{"compound": "rhombohedral Al3B2P2As3", "space_group": "R3m", "method": "MACE-MPA-0 (machine-learned potential)", "unit-cell volume (hexagonal axes, Z = 3) [Å³]": 564.1, "volume per atom [Å³]": 18.80}
{"compound": "orthorhombic ReW2NbS8", "space_group": "Pmm2", "method": "rev-vdW-DF2", "cell volume V [Å³]": 217.6, "number of atoms in the cell": 12}
{"compound": "LaNbO4", "space_group": "I41/a", "method": "r2SCAN+rVV10", "volume of the unit cell [Å³]": 335.5, "number of atoms in the cell": 24, "volume per atom [Å³]": 13.98}
{"compound": "rhombohedral AlPO4", "space_group": "R3c", "method": "DFT (r2SCAN)", "cell volume V (hexagonal axes) [Å³]": 1307, "number of formula units Z": 18}
{"compound": "tetragonal TaSbO5", "space_group": "I4mm", "method": "PET-OMat-S+D3(BJ) (machine-learned potential)", "unit cell volume [Å³]": 261.3, "number of formula units Z": 2, "volume per atom [Å³]": 18.67}
{"compound": "orthorhombic SnZn2CdSe2Te2", "space_group": "Cmm2", "method": "SevenNet-0+D3(BJ) (machine-learned potential)", "remark": "doubtful: it relaxed to a cell whose proportions differ from the given one's by over 8%", "cell volume [Å³]": 469.8, "number of formula units Z": 2, "volume per atom [Å³]": 29.36}
{"compound": "rhombohedral BiLa3O6", "space_group": "R-3", "method": "DFT (r2SCAN)", "unit-cell volume (hexagonal axes) [Å³]": 1088, "number of atoms in the cell": 60, "volume per atom [Å³]": 18.13}
{"compound": "Ba2Zn3Ga2", "space_group": "C2/m", "method": "DFT (r2SCAN)", "conventional cell volume (14 atoms) [Å³]": 372.3}
{"compound": "antifluorite Rb2O", "space_group": "Fm-3m", "method": "DFT-PBE", "unit-cell volume [Å³]": 325.6, "number of formula units Z": 4}
{"compound": "Na2TaBiO6", "space_group": "Fm-3m", "method": "DFT-PBEsol", "volume of the unit cell [Å³]": 523.7, "number of formula units Z": 4}
{"compound": "Cu2GaS3", "space_group": "Imm2", "method": "DFT (r2SCAN)", "cell volume (12 atoms) [Å³]": 218.3, "volume per atom [Å³]": 18.19}
{"compound": "tetragonal AuAgCs2Cl6", "space_group": "I4/mmm", "method": "PET-OMat-S (machine-learned potential)", "unit-cell volume (20 atoms) [Å³]": 644.6}
{"compound": "monoclinic NbBiO4", "space_group": "Cc", "method": "DFT-PBE", "cell volume (Z = 4) [Å³]": 350.4}
{"compound": "YGa3", "space_group": "Pm-3m", "method": "DFT (r2SCAN)", "unit cell volume (Z = 1) [Å³]": 76.60}
{"compound": "orthorhombic EuNH11B2", "space_group": "Pnma", "method": "DFT (r2SCAN)", "volume of the unit cell (60 atoms) [Å³]": 520.2, "volume per atom [Å³]": 8.670}
{"compound": "Zn3CdSe4", "space_group": "P-43m", "method": "DFT-PBEsol", "cell volume V (8 atoms) [Å³]": 190.2}
{"compound": "tetragonal Be2LiBO4", "space_group": "I-42m", "method": "hybrid DFT (HSE06)", "volume of the conventional unit cell (16 atoms) [Å³]": 110.4, "volume per atom [Å³]": 6.900}
{"compound": "ZnSc2S4", "space_group": "Fd-3m", "method": "rVV10", "unit cell volume [Å³]": 1178, "number of atoms in the cell": 56}
{"compound": "orthorhombic Mo2PdO8", "space_group": "Pnnm", "method": "hybrid DFT (HSE06)", "cell volume V [Å³]": 352.4, "number of formula units Z": 2}
{"compound": "Fe21Al9O40", "space_group": "C2", "method": "r2SCAN+U", "unit cell volume [Å³]": 1438, "number of formula units Z": 2}
{"compound": "hexagonal RuLaP", "space_group": "P6_3/mmc", "method": "SevenNet-0 (machine-learned potential)", "unit cell volume (6 atoms) [Å³]": 123.5, "volume per atom [Å³]": 20.59}
{"compound": "Cs2Cd2SSe2", "space_group": "C2/m", "method": "DFT-PBEsol", "unit-cell volume (Z = 2) [Å³]": 455.6}
{"compound": "AgRuF6", "space_group": "R-3", "method": "DFT (r2SCAN)", "volume of the conventional unit cell (hexagonal axes, 24 atoms) [Å³]": 351.8, "volume per atom [Å³]": 14.66}
{"compound": "orthorhombic Ge2As2O", "space_group": "Cmc2_1", "method": "r2SCAN+D3(BJ)", "unit-cell volume [Å³]": 417.2, "number of formula units Z": 4}
{"compound": "monoclinic ordered CuAl0.75Ga0.25Te2", "space_group": "C2", "method": "DFT-PBEsol", "volume of the conventional unit cell [Å³]": 860.3, "number of atoms in the cell": 32}
{"compound": "tetragonal GeS2", "space_group": "I-42d", "method": "hybrid DFT (HSE06)", "unit cell volume [Å³]": 296.0, "number of formula units Z": 4}
{"compound": "tetragonal AlCd2AgTe4", "space_group": "I-42m", "method": "DFT-PBEsol", "volume of the conventional unit cell (Z = 2) [Å³]": 511.4, "volume per atom [Å³]": 31.96}
{"compound": "orthorhombic SnAlLu", "space_group": "Imma", "method": "DFT-PBE", "unit-cell volume (12 atoms) [Å³]": 272.0}
{"compound": "monoclinic SrBaS12", "space_group": "C2", "method": "DFT (r2SCAN)", "unit cell volume [Å³]": 770.4, "number of formula units Z": 2}
{"compound": "body-centered tetragonal ZnO", "method": "PET-MAD-S 1.6 (machine-learned potential)", "volume of the unit cell [Å³]": 98.45, "number of formula units Z": 4}
{"compound": "tetragonal TaNiO4", "space_group": "I4_1md", "method": "r2SCAN+U", "unit cell volume (Z = 4) [Å³]": 257.5, "volume per atom [Å³]": 10.73}
{"compound": "orthorhombic HgCu2GeSe3Te", "space_group": "Amm2", "method": "PET-MAD-S 1.6 (machine-learned potential)", "unit cell volume (Z = 4) [Å³]": 787.7}